DFT results

## CuAu-ordered InGaP2 (space group P-4m2)
revPBE results
unit cell volume (4 atoms): 97.45 Å³
volume per atom: 24.36 Å³

## Pd5Si2 (space group C2/c)
r²SCAN results
unit cell volume: 413.0 Å³
number of formula units Z: 4

## LaHfRh (space group P4/nmm)
r²SCAN results
unit cell volume (Z = 2): 145.7 Å³
volume per atom: 24.29 Å³

## Fe2Pt3Co3 (space group P4mm)
GGA-PBEsol results
unit cell volume: 100.3 Å³
number of atoms in the cell: 8

## Ba3CaIr2Ag2N2 (space group Fmmm)
r²SCAN results
unit cell volume: 958.4 Å³
number of formula units Z: 4
volume per atom: 23.96 Å³

## GaMoF6 (space group R-3)
r2SCAN+U results
unit cell volume (hexagonal axes, Z = 3): 305.5 Å³
volume per atom: 12.73 Å³

## NbSeF2 (space group Immm)
r2SCAN+rVV10 results
unit cell volume (Z = 4): 296.8 Å³
volume per atom: 18.55 Å³

## Y3NiZn2Al3 (space group P-62m)
GGA-PBEsol results
unit cell volume: 170.6 Å³
number of formula units Z: 1
volume per atom: 18.96 Å³

## YNiSn (space group Pnma)
GGA-PBE results
unit cell volume: 246.6 Å³
number of atoms in the cell: 12

## Cu2ZnGeTe2S2 (space group C2)
r2SCAN+rVV10 results
unit cell volume: 357.4 Å³
number of formula units Z: 2
volume per atom: 22.34 Å³

## BaSrCu4 (space group Immm)
r²SCAN results
unit cell volume: 279.1 Å³
number of formula units Z: 2

## Sc2AuAg3 (space group P4mm)
GGA-PBEsol results
unit cell volume: 107.7 Å³
number of atoms in the cell: 6

## LaCrO3 (space group Pnma)
r²SCAN results
remark: not the ground state
unit cell volume (20 atoms): 237.2 Å³

## Hf2TiGeO8 (space group Cmmm)
vdW-DF results
unit cell volume: 284.8 Å³
number of formula units Z: 2

## Zr5SnSb3 (space group Cmcm)
r2SCAN+rVV10 results
unit cell volume: 793.4 Å³
number of formula units Z: 4

## Na2(NO2)(NO3) (space group C2)
r²SCAN results
unit cell volume: 224.1 Å³
number of formula units Z: 2

## Ba2PtAu2 (space group P-3m1)
GGA-PBE results
unit cell volume (Z = 1): 169.2 Å³
volume per atom: 33.85 Å³

## M-YTaO4 (space group C2/c)
r²SCAN results
unit cell volume: 294.2 Å³
number of atoms in the cell: 24

## MnCoTe2 (space group P-4m2)
rVV10 results
remark: doubtful
unit cell volume: 94.30 Å³
number of formula units Z: 1
volume per atom: 23.57 Å³

## TiAl2 (space group I4_1/amd)
PET-OMAD-S (machine-learned potential) results
unit cell volume (Z = 8): 373.3 Å³
volume per atom: 15.55 Å³

## Sr2AgZn4In3 (space group P-4m2)
r²SCAN results
unit cell volume: 233.1 Å³
number of atoms in the cell: 10

## Cu2Ga2TeSe3 (space group C2)
r²SCAN results
unit cell volume: 370.5 Å³
number of atoms in the cell: 16

## LaMnSi3 (space group I4mm)
mBEEF results
unit cell volume (10 atoms): 170.7 Å³

## Mn2Sb (space group P4/nmm)
MACE-MPA-0 (machine-learned potential) results
remark: not the ground state
unit cell volume: 99.99 Å³
number of formula units Z: 2